Simulation summary

## ordered Ba₀.₇₅Sr₀.₂₅MgF₄ (Cm, #8)
DFT-r2SCAN results
remark: signs depend on the cell's orientation
piezoelectric modulus e11: 0.49 C/m²
piezoelectric modulus e12: 0.16 C/m²
piezoelectric modulus e13: -1.05 C/m²
piezoelectric modulus e15: 0.12 C/m²
piezoelectric modulus e24: 0.03 C/m²
piezoelectric modulus e26: 0.09 C/m²

## Ru₂PtCuAl₂ (Cmmm, #65), neutral Al-on-Cu antisite defect, supercell of 24 atoms
r2SCAN+SOC results
DOS near EF (about ±0.4 eV): 0.642 states/eV per atom

## amorphous Ge28As10Si10Se52
r2SCAN+rVV10 results
remark: a learned potential made the glass
electronic dielectric constant: 8.08
static dielectric constant ε0: 12.7

## Mn₂Te₂Se (R3̄m, #166)
r2SCAN+rVV10 results
Mn–Se nearest-neighbor distance: 2.71 angstrom
Mn–Te nearest-neighbor distance: 2.71 angstrom

## CaAg₂Zn₃ (P6/mmm, #191)
DFT-r2SCAN results
width of the photon-energy range with hyperbolic dispersion: 0.00 eV
mean imaginary dielectric constant ε₂ due to interband transitions at wavelengths of 800 to 2500 nm: 34

## ordered MgS₀.₅Se₀.₅ (I4̄2d, #122)
PET-OMat-S (machine-learned potential) results
V/N: 25.0 Å3/atom

## La₂PdZn (P2₁/m, #11)
DFT-r2SCAN results
46 component of the elastic stiffness tensor in Voigt notation: -1.4 GPa

## GdCoSi₃ (I4mm, #107)
DFT-r2SCAN results
resistivity × MFP, worst axis: 32.2 ×10⁻¹⁶ Ω m²

## NbRu₂Ni (P4/mmm, #123), (100) in-plane biaxial strain of -2.4%
SevenNet-0 (machine-learned potential) results
E(ε) − E(0): 9.071 meV/atom
⟨σ∥⟩ (tension positive): -4.358 GPa

## LaZn₅(101̄0)/SrBi₂Ta₂O₉(110) interface
r2SCAN+rVV10 with HSE06 band edges results
remark: this method failed a lab check: a barrier's change between two metals on one substrate
Schottky barrier Φn: 0.08 eV
Schottky barrier Φp: 3.66 eV

## V3Zn6Al2Ga (C2/m), at 4 GPa
PET-OMAD-S (machine-learned potential) results
remark: without LO-TO splitting
ω_max(Γ): 363 cm-1

## ferrous iodide (C2/m, #12)
r2SCAN+U+rVV10 results
avg. on-site spring constant k of Fe: 63 N/m
avg. on-site spring constant k of I: 62 N/m

## wurtzite boron monophosphide
DFT-r2SCAN results
theoretical density: 2.97 g/cm3
formation energy with respect to competing phases: 14 meV/atom
cohesive energy of the solid: 5.26 eV/atom
measured: BP (F-43m): cohesive energy = 984 kJ/mol, or 5.1 eV per atom (heats of formation); BP (cubic, F-43m): density = 2.9 g/cm³ (298 K)

## gamma′-tetrairon mononitride (Pm3̄m, #221)
revTPSS results
magnetization M: 2.02 μ_B/atom
measured: saturation moment per atom = 1.74 μB (γ' perovskite-type, powder, 80 K, saturation magnetization)

## amorphous B₀.₈₀₈N₀.₁₉₂:H (27 at.% H, 2.428 g/cm3)
r2SCAN+rVV10 results
remark: a learned potential made the glass; the glass is under strong stress; the alloy has partly unmixed
p: 20.8 GPa

## cotunnite-type calcium dihydride (Pnma, #62), In at the Ca position
DFT-HSE06 results
(1+/1-) CTL above the VBM: 2.47 eV
(1+/1-) CTL below the CBM: 1.58 eV

## ordered MoTe₀.₅Se₁.₅ (P6̄m2, #187)
r2SCAN+rVV10 results
Mo phonon band center: 223 cm-1
Te phonon band center: 145 cm-1
Se phonon band center: 186 cm-1

## ordered Zn₀.₅Hg₀.₅S (Pmn2₁, #31), (001) in-plane biaxial strain of +0.75%
Stillinger-Weber (force field) results
wavenumber of the lowest-lying optical phonon at the Brillouin zone centre (negative if imaginary): 29.37 cm-1

## KNaMnCl₄ (P2₁/m, #11)
r2SCAN+U+rVV10 results
electron density-of-states effective mass: 0.59 m_e
conduction-band effective DOS at 300 K: 1.1e+19 cm^-3
energy offset of the next same-spin conduction band: 0.25 eV
effective mass of holes: 2.4 m_e
mdh*: 7.7 m_e
valence band effective density of states Nv at 300 K: 5.3e+20 cm^-3

## monoclinic hafnium dioxide, Ba–Si complex (Ba_Hf–Si_Hf)
DFT-r2SCAN results
remark: the host may rearrange around Ba_Hf–Si_Hf(0); the host may rearrange around Ba_Hf(0)
Eb (positive = bound) for (Ba_Hf–Si_Hf)× formed from Ba_Hf× + Si_Hf×: 2.09 eV

## TiSnSe₄ (C2/m, #12), (100) in-plane biaxial strain of -1.2%
DFT (LDA) results
DOS near EF (about ±0.2 eV): 0.389 states/eV per atom
E(ε) − E(0): 1.799 meV/atom
⟨σ∥⟩ (tension positive): -1.180 GPa

## In2SeS (P2/m), 1 + 1 superlattice
RPA@r2SCAN results
formation energy per atom: -0.66 eV/atom

## Tm2S3 (Pnma), (100) surface
r2SCAN+rVV10 results
surface energy σ: 0.87 J/m2

## Na₂RuF₆ (P3̄1m, #162), Rb at the Na position, 1 out of 6
DFT-r2SCAN results
lattice constant a: 5.561 angstrom
unit-cell edge length c: 4.563 angstrom
average nearest-neighbor distance at the 6-coordinate dopant site: 2.684 angstrom
ΔV_atom/V_atom: 3.896 %

## KBr₇ (Cmcm, #63)
r2SCAN+rVV10 results
computed direct band gap: 1.26 eV

## YCu₃Te₃ (R3̄, #148)
DFT-r2SCAN results
computed electronic band gap: 0.89 eV
measured: YCu3Te3 (trigonal, P-3): band gap = 0.72 eV (thermal gap from conductivity)

## SrLaIn (Pnma)
DFT-r2SCAN results
plasma frequency ωp: 0.64 eV
rms band velocity at the Fermi level: 2.69 ×10⁵ m/s
electrical resistivity times electron MFP: 343 ×10⁻¹⁶ Ω m²
minimum plasma energy ħω_p: 0.55 eV
highest plasma frequency ωp in any direction: 0.77 eV
ρ × λ (best axis): 246 ×10⁻¹⁶ Ω m²

## YThCrCoSi₄ (Pmmn, #59), (001) face
DFT-r2SCAN results
surface energy σ: 1.67 J/m2

## SrCaMgSbAs (Cmc2₁, #36)
r2SCAN+rVV10 results
energy above the convex hull: 74 meV/atom
cohesive energy of the solid: 3.49 eV/atom
theoretical density: 3.95 g/cm3
formation energy E_f calculated with spin–orbit coupling (SOC): -1.129 eV/atom

## CsGe (P4̄3n, #218), (210) face
DFT-r2SCAN results
surface energy σ: 0.25 J/m2

## ScMg₂Ag₈ (C2/m, #12)
DFT-r2SCAN results
CIELAB lightness L*: 86
CIELAB red-green coordinate a*: 1
CIE b*: 1
metric chroma C*ab: 1

## Y2NiAu3Al4 (P-4m2)
DFT-r2SCAN results
Au–Al nearest-neighbor distance: 2.47 angstrom
Ni–Al nearest-neighbor distance: 2.47 angstrom
Y–Au nearest-neighbor distance: 3.23 angstrom